Computed values

Q: What does r2SCAN with HSE06 band edges give for a Ti2AlN contact to GaP(100) (remark: this method failed a lab check: a barrier's change between two contacts on one III–V crystal; this method failed a lab check: a barrier's change between two nitrides or other such compounds on Si or Ge)?
A: The electron barrier is 0.956 eV and the hole barrier is 1.28 eV.

Q: What does r2SCAN with HSE06 band edges give for a Gd contact to CdTe(001) (remark: this method failed a lab check: a barrier's change between two contacts on one III–V crystal; this method failed a lab check: a barrier's change between two nitrides or other such compounds on Si or Ge; 4f levels left out)?
A: The electron barrier is -0.15 eV and the hole barrier is 1.39 eV.

Task: estimate the r2SCAN+rVV10 with HSE06 band edges result for In2O3(0001) (corundum structure) with a Cd(0001) overlayer.
Answer: electron barrier -0.458 eV

Q: What does r2SCAN with HSE06 band edges give for NbS on β-Ga2O3(001) (remark: this method failed its lab check)?
A: The electron barrier is -0.02 eV and the hole barrier is 4.21 eV.

Q: What does r2SCAN with HSE06 band edges give for a MoSi2 contact to InAlP2(001) (remark: this method failed a lab check: a barrier's change between two contacts on one III–V crystal; this method failed a lab check: a barrier's change between two nitrides or other such compounds on Si or Ge)?
A: The electron barrier is 1.22 eV and the hole barrier is 1.01 eV.

Task: estimate the r2SCAN with HSE06 band edges result for a ZrPt3 contact to 4H-SiC(0001) (remark: this method failed its lab check).
Answer: electron barrier 1.93 eV and hole barrier 1.21 eV

Q: What does r2SCAN+rVV10 with HSE06 band edges give for the single-layer WSe2/VSe2 interface (remark: this method failed a lab check: a barrier's change between two contacts, against spectra)?
A: The electron barrier is 1.492 eV and the hole barrier is 0.257 eV.

Task: estimate the r2SCAN with HSE06 band edges result for ZrVSi on CdSe(0001) (remark: this method failed its lab check).
Answer: electron barrier -0.75 eV and hole barrier 2.16 eV